{"formula": "U3Ni2P4", "sg": "C2/m", "xc": "r2SCAN meta-GGA", "main component Vzz of the EFG tensor at Ni [×10²¹ V/m²]": 2.38, "electric field gradient asymmetry η at the nickel nucleus": 0.44, "absolute value of eQV_zz/h at the nickel nucleus [MHz]": 9.32, "highest ν_NQR(Ni) [MHz]": 4.81}
{"formula": "La5Cu2Au", "sg": "I4/mcm", "xc": "r2SCAN meta-GGA", "main component Vzz of the EFG tensor at Cu [×10²¹ V/m²]": 5.24, "electric field gradient asymmetry η at the copper nucleus": 0.33, "absolute value of eQV_zz/h at the copper nucleus [MHz]": 27.9, "highest ν_NQR(Cu) [MHz]": 14.2}
{"formula": "Sn3O2F2", "sg": "Pnma", "xc": "r2SCAN+rVV10", "main component Vzz of the EFG tensor at O [×10²¹ V/m²]": 1.54, "electric field gradient asymmetry η at the oxygen nucleus": 0.24, "absolute value of eQV_zz/h at the oxygen nucleus [MHz]": 0.956, "highest ν_NQR(O) [MHz]": 0.283}
{"formula": "RbNaMnCl4", "sg": "P21/m", "xc": "r2SCAN+U+rVV10", "main component Vzz of the EFG tensor at Rb [×10²¹ V/m²]": -3.28, "electric field gradient asymmetry η at the rubidium nucleus": 0.14, "absolute value of eQV_zz/h at the rubidium nucleus [MHz]": 10.6, "highest ν_NQR(Rb) [MHz]": 5.31, "main component Vzz of the EFG tensor at Na [×10²¹ V/m²]": -0.60, "electric field gradient asymmetry η at the sodium nucleus": 0.17}
{"formula": "ZrIr4Zn2Sn", "sg": "P4/mmm", "xc": "r2SCAN meta-GGA", "main component Vzz of the EFG tensor at Zr [×10²¹ V/m²]": -2.11, "electric field gradient asymmetry η at the zirconium nucleus": 0.00, "absolute value of eQV_zz/h at the zirconium nucleus [MHz]": 8.96, "highest ν_NQR(Zr) [MHz]": 2.69, "main component Vzz of the EFG tensor at Sn [×10²¹ V/m²]": -2.42, "electric field gradient asymmetry η at the tin nucleus": 0.00}
{"formula": "Ni3GaGe3", "sg": "R-3", "xc": "r2SCAN meta-GGA", "main component Vzz of the EFG tensor at Ni [×10²¹ V/m²]": -2.19, "electric field gradient asymmetry η at the nickel nucleus": 0.64, "absolute value of eQV_zz/h at the nickel nucleus [MHz]": 8.56, "highest ν_NQR(Ni) [MHz]": 4.56, "main component Vzz of the EFG tensor at Ga [×10²¹ V/m²]": 13.0, "electric field gradient asymmetry η at the gallium nucleus": 0.00}
{"formula": "Zr2WIn", "sg": "P4/mmm", "xc": "r2SCAN meta-GGA", "main component Vzz of the EFG tensor at Zr [×10²¹ V/m²]": 2.40, "electric field gradient asymmetry η at the zirconium nucleus": 0.00, "absolute value of eQV_zz/h at the zirconium nucleus [MHz]": 10.2, "highest ν_NQR(Zr) [MHz]": 3.07, "main component Vzz of the EFG tensor at W [×10²¹ V/m²]": 22.4, "electric field gradient asymmetry η at the tungsten nucleus": 0.00}
{"formula": "Hf2Nb3Ge4", "sg": "Pnma", "xc": "r2SCAN meta-GGA", "main component Vzz of the EFG tensor at Hf [×10²¹ V/m²]": 5.40, "electric field gradient asymmetry η at the hafnium nucleus": 0.52, "absolute value of eQV_zz/h at the hafnium nucleus [MHz]": 440, "highest ν_NQR(Hf) [MHz]": 91.5}
{"formula": "Ti2Se3S", "sg": "Pm", "xc": "r2SCAN+rVV10", "main component Vzz of the EFG tensor at S [×10²¹ V/m²]": -0.82, "electric field gradient asymmetry η at the sulfur nucleus": 0.82, "absolute value of eQV_zz/h at the sulfur nucleus [MHz]": 1.38, "highest ν_NQR(S) [MHz]": 0.765}
{"formula": "ScRh6As4", "sg": "P-6m2", "xc": "r2SCAN meta-GGA", "main component Vzz of the EFG tensor at Sc [×10²¹ V/m²]": -1.20, "electric field gradient asymmetry η at the scandium nucleus": 0.00, "absolute value of eQV_zz/h at the scandium nucleus [MHz]": 6.38, "highest ν_NQR(Sc) [MHz]": 1.37}
{"formula": "YZrPt2", "sg": "P21/m", "xc": "r2SCAN meta-GGA", "main component Vzz of the EFG tensor at Y [×10²¹ V/m²]": 1.69, "electric field gradient asymmetry η at the yttrium nucleus": 0.70, "main component Vzz of the EFG tensor at Zr [×10²¹ V/m²]": 2.35, "electric field gradient asymmetry η at the zirconium nucleus": 0.82, "absolute value of eQV_zz/h at the zirconium nucleus [MHz]": 9.98, "highest ν_NQR(Zr) [MHz]": 2.72}
{"formula": "Mn2Se3S", "sg": "P-3m1", "xc": "r2SCAN+rVV10", "main component Vzz of the EFG tensor at Se [×10²¹ V/m²]": 1.54, "electric field gradient asymmetry η at the selenium nucleus": 0.32, "main component Vzz of the EFG tensor at S [×10²¹ V/m²]": -2.08, "electric field gradient asymmetry η at the sulfur nucleus": 0.00, "absolute value of eQV_zz/h at the sulfur nucleus [MHz]": 3.49, "highest ν_NQR(S) [MHz]": 1.74}
{"formula": "Ti2TaW2Mo4", "sg": "C2/m", "xc": "r2SCAN meta-GGA", "main component Vzz of the EFG tensor at Ti [×10²¹ V/m²]": -0.68, "electric field gradient asymmetry η at the titanium nucleus": 0.51, "absolute value of eQV_zz/h at the titanium nucleus [MHz]": 4.06, "highest ν_NQR(Ti) [MHz]": 0.847, "main component Vzz of the EFG tensor at Ta [×10²¹ V/m²]": 2.99, "electric field gradient asymmetry η at the tantalum nucleus": 0.53}
{"formula": "TlMnGeSe3", "sg": "P21/m", "xc": "r2SCAN+rVV10", "main component Vzz of the EFG tensor at Ge [×10²¹ V/m²]": -5.07, "electric field gradient asymmetry η at the germanium nucleus": 0.18, "absolute value of eQV_zz/h at the germanium nucleus [MHz]": 24.0, "highest ν_NQR(Ge) [MHz]": 4.00}
{"formula": "RbNi(CN)2Br", "sg": "I4/mmm", "xc": "r2SCAN meta-GGA", "main component Vzz of the EFG tensor at Rb [×10²¹ V/m²]": 3.86, "electric field gradient asymmetry η at the rubidium nucleus": 0.00, "absolute value of eQV_zz/h at the rubidium nucleus [MHz]": 12.5, "highest ν_NQR(Rb) [MHz]": 6.24, "main component Vzz of the EFG tensor at C [×10²¹ V/m²]": -5.47, "electric field gradient asymmetry η at the carbon nucleus": 0.08}
{"formula": "Y3Ir2PdIn3", "sg": "P-62m", "xc": "r2SCAN meta-GGA", "main component Vzz of the EFG tensor at In [×10²¹ V/m²]": 3.02, "electric field gradient asymmetry η at the indium nucleus": 0.09, "absolute value of eQV_zz/h at the indium nucleus [MHz]": 56.4, "highest ν_NQR(In) [MHz]": 9.40}
{"formula": "Pr3Ag4Sn4", "sg": "Immm", "xc": "r2SCAN meta-GGA", "main component Vzz of the EFG tensor at Ag [×10²¹ V/m²]": -3.07, "electric field gradient asymmetry η at the silver nucleus": 0.39}
{"formula": "HfSbS", "sg": "C2/m", "xc": "r2SCAN meta-GGA", "main component Vzz of the EFG tensor at Hf [×10²¹ V/m²]": 13.7, "electric field gradient asymmetry η at the hafnium nucleus": 0.00, "absolute value of eQV_zz/h at the hafnium nucleus [MHz]": 1116, "highest ν_NQR(Hf) [MHz]": 239, "main component Vzz of the EFG tensor at Sb [×10²¹ V/m²]": -24.7, "electric field gradient asymmetry η at the antimony nucleus": 0.73}
{"formula": "Sr6CoRu2O12", "sg": "C2/m", "xc": "r2SCAN+U", "main component Vzz of the EFG tensor at Co [×10²¹ V/m²]": -10.3, "electric field gradient asymmetry η at the cobalt nucleus": 0.38, "absolute value of eQV_zz/h at the cobalt nucleus [MHz]": 105, "highest ν_NQR(Co) [MHz]": 22.2, "main component Vzz of the EFG tensor at Ru [×10²¹ V/m²]": 1.43, "electric field gradient asymmetry η at the ruthenium nucleus": 0.40}
{"formula": "NiAl (nickel monoaluminide)", "sg": "C2/m", "xc": "r2SCAN meta-GGA", "main component Vzz of the EFG tensor at Ni [×10²¹ V/m²]": 1.78, "electric field gradient asymmetry η at the nickel nucleus": 0.04, "absolute value of eQV_zz/h at the nickel nucleus [MHz]": 6.97, "highest ν_NQR(Ni) [MHz]": 3.49, "main component Vzz of the EFG tensor at Al [×10²¹ V/m²]": -0.97, "electric field gradient asymmetry η at the aluminum nucleus": 0.27}
{"formula": "double perovskite La2MgGeO6", "xc": "r2SCAN meta-GGA", "main component Vzz of the EFG tensor at La [×10²¹ V/m²]": 7.63, "electric field gradient asymmetry η at the lanthanum nucleus": 0.00, "absolute value of eQV_zz/h at the lanthanum nucleus [MHz]": 38.0, "highest ν_NQR(La) [MHz]": 8.14, "main component Vzz of the EFG tensor at Mg [×10²¹ V/m²]": 0.28, "electric field gradient asymmetry η at the magnesium nucleus": 0.00}
{"formula": "HoNiGa4", "sg": "Cmcm", "xc": "r2SCAN meta-GGA", "main component Vzz of the EFG tensor at Ni [×10²¹ V/m²]": -1.72, "electric field gradient asymmetry η at the nickel nucleus": 0.35, "absolute value of eQV_zz/h at the nickel nucleus [MHz]": 6.73, "highest ν_NQR(Ni) [MHz]": 3.43}
{"formula": "Pd3AgGa2", "sg": "P4/mmm", "xc": "r2SCAN meta-GGA", "main component Vzz of the EFG tensor at Ag [×10²¹ V/m²]": -1.71, "electric field gradient asymmetry η at the silver nucleus": 0.00, "main component Vzz of the EFG tensor at Ga [×10²¹ V/m²]": -0.76, "electric field gradient asymmetry η at the gallium nucleus": 0.00, "absolute value of eQV_zz/h at the gallium nucleus [MHz]": 3.15, "highest ν_NQR(Ga) [MHz]": 1.58}
{"formula": "Y2AgS", "sg": "Cmcm", "xc": "r2SCAN meta-GGA", "main component Vzz of the EFG tensor at Ag [×10²¹ V/m²]": -14.3, "electric field gradient asymmetry η at the silver nucleus": 0.24, "main component Vzz of the EFG tensor at S [×10²¹ V/m²]": -1.97, "electric field gradient asymmetry η at the sulfur nucleus": 0.23, "absolute value of eQV_zz/h at the sulfur nucleus [MHz]": 3.31, "highest ν_NQR(S) [MHz]": 1.67}
{"formula": "TlBiCd2O6", "sg": "P21/c", "xc": "r2SCAN meta-GGA", "main component Vzz of the EFG tensor at Tl [×10²¹ V/m²]": 25.3, "electric field gradient asymmetry η at the thallium nucleus": 0.75, "main component Vzz of the EFG tensor at Bi [×10²¹ V/m²]": 5.49, "electric field gradient asymmetry η at the bismuth nucleus": 0.40, "absolute value of eQV_zz/h at the bismuth nucleus [MHz]": 56.0, "highest ν_NQR(Bi) [MHz]": 9.22}
{"formula": "Mn2Co2NiIrAl2", "sg": "P-4m2", "xc": "r2SCAN meta-GGA", "main component Vzz of the EFG tensor at Mn [×10²¹ V/m²]": 1.57, "electric field gradient asymmetry η at the manganese nucleus": 0.90, "absolute value of eQV_zz/h at the manganese nucleus [MHz]": 12.5, "highest ν_NQR(Mn) [MHz]": 3.36, "main component Vzz of the EFG tensor at Ni [×10²¹ V/m²]": -0.06, "electric field gradient asymmetry η at the nickel nucleus": 0.00}
{"formula": "La2NiGaSe5", "sg": "Cmc21", "xc": "r2SCAN meta-GGA", "main component Vzz of the EFG tensor at Ni [×10²¹ V/m²]": 18.4, "electric field gradient asymmetry η at the nickel nucleus": 0.57, "absolute value of eQV_zz/h at the nickel nucleus [MHz]": 72.2, "highest ν_NQR(Ni) [MHz]": 38.0, "main component Vzz of the EFG tensor at Ga [×10²¹ V/m²]": 1.42, "electric field gradient asymmetry η at the gallium nucleus": 0.44}
{"formula": "C18H9Cl2F3N4O", "sg": "P21", "xc": "r2SCAN+rVV10", "main component Vzz of the EFG tensor at O [×10²¹ V/m²]": 13.5, "electric field gradient asymmetry η at the oxygen nucleus": 0.48, "absolute value of eQV_zz/h at the oxygen nucleus [MHz]": 8.36, "highest ν_NQR(O) [MHz]": 2.41}
{"formula": "BaMg2Au2Sn2", "sg": "R-3m", "xc": "r2SCAN meta-GGA", "main component Vzz of the EFG tensor at Ba [×10²¹ V/m²]": 0.85, "electric field gradient asymmetry η at the barium nucleus": 0.00, "absolute value of eQV_zz/h at the barium nucleus [MHz]": 4.82, "highest ν_NQR(Ba) [MHz]": 2.41, "main component Vzz of the EFG tensor at Mg [×10²¹ V/m²]": 0.95, "electric field gradient asymmetry η at the magnesium nucleus": 0.00}
{"formula": "Pt3GeBi5", "sg": "P31m", "xc": "r2SCAN+rVV10", "main component Vzz of the EFG tensor at Ge [×10²¹ V/m²]": -14.7, "electric field gradient asymmetry η at the germanium nucleus": 0.00, "absolute value of eQV_zz/h at the germanium nucleus [MHz]": 69.6, "highest ν_NQR(Ge) [MHz]": 11.6}
{"formula": "Ti6O11(OH)2", "sg": "C2/m", "xc": "r2SCAN meta-GGA", "main component Vzz of the EFG tensor at H [×10²¹ V/m²]": 3.83, "electric field gradient asymmetry η at the hydrogen nucleus": 0.04, "absolute value of eQV_zz/h at the hydrogen nucleus [MHz]": 0.265, "highest ν_NQR(H) [MHz]": 0.201}
{"formula": "LaBi3", "sg": "Cmcm", "xc": "r2SCAN+rVV10", "main component Vzz of the EFG tensor at La [×10²¹ V/m²]": 5.40, "electric field gradient asymmetry η at the lanthanum nucleus": 0.32, "absolute value of eQV_zz/h at the lanthanum nucleus [MHz]": 26.9, "highest ν_NQR(La) [MHz]": 5.70}